CaIn2S4 [#63] | r2SCAN + SOC | valence spin splitting: 0.00 meV | valence spin splitting coefficient α: 0.00 eV Å | conduction spin splitting: 0.00 meV | conduction spin splitting coefficient α: 0.00 eV Å
Sr3O2 [P-1] | r2SCAN | energy of formation: -2.34 eV/atom